[hybrid DFT (HSE06)] Ti2PtNiGe2 (space group R3m): calculated direct band gap = 1.694 eV, hole effective mass (harmonic mean over directions) = 0.814 m₀
[hybrid DFT (HSE06)] Rb4Na2PAs (space group P-6m2): calculated direct band gap = 0.708 eV
[HSE12s] ordered K₀.₅Li₀.₅BeAs (space group P-3m1): calculated direct band gap = 2.268 eV
[hybrid DFT (HSE06)] Mg₅ZnO₆ (space group P-6m2): calculated direct band gap = 4.622 eV
[DD-r²SCANH] CaOBr (space group C2/m): calculated direct band gap = 6.682 eV
[DD-r²SCANH] Ti₂Ge₃C₅ (space group P3m1), on the lattice of Ti2Si3C5: calculated direct band gap = 2.219 eV
[DFT (LDA)] CdSiP2 (space group I-42d): calculated direct band gap = 1.216 eV [measured: smallest direct gap = 2.75 eV (chalcopyrite, 300 K, electroreflectance)]
[PBEsol0] CSi₅ (space group R32), +0.5% biaxial strain in the (0001) plane: calculated direct band gap = 2.328 eV
[DFT-PBEsol] La₃Au₃SbP₂H₃ (space group R3), on the lattice of La3Au3SbAs2H3: calculated direct band gap = 0.356 eV
[r²SCAN+D3(BJ)-ATM] Fr2LuAgBr6 (space group Fm-3m), -0.75% uniaxial strain along [110]: calculated direct band gap = 4.123 eV
[PBEsol+D3] Ca₃SSe₂ (space group Immm): calculated direct band gap = 2.759 eV
[HISS] C₆H₄F₈N₂O₆ (space group P-1), +0.8% biaxial strain in the (100) plane: calculated direct band gap = 7.376 eV
[hybrid DFT (HSE06)] CaBi₂ZrO₆ (space group P-6m2): calculated direct band gap = 1.559 eV
[hybrid DFT (HSE06)] K3RbF4 (space group Cmmm): calculated direct band gap = 8.009 eV
[WC] HfTi₂GeO₈ (space group Cmmm), on the lattice of HfSn2GeO8: calculated direct band gap = 1.554 eV
[hybrid DFT (HSE06)] ordered Sc₀.₂In₀.₆Al₀.₂N (space group Imm2), +3% biaxial strain in the (001) plane, other dimensions held: calculated direct band gap = 1.410 eV, strain energy E_s = 25.64 meV atom⁻¹, mean in-plane stress (negative in compression) = 9.075 GPa